Computed values

## monoclinic AsSe [P2_1/c, monoclinic], +1% [010] uniaxial strain
rev-vdW-DF2 results
directional harmonic mean hole mass ⟨1/m_h*⟩⁻¹: 0.754 m_0
total energy per atom referenced to zero strain: 0.141 meV/atom
uniaxial stress (+ tensile, − compressive): 0.183 GPa

## Cs2AlBr5 [P4/mmm]
PBEsol+D3(BJ) results
remark: doubtful
directional harmonic mean hole mass ⟨1/m_h*⟩⁻¹: 0.945 m_0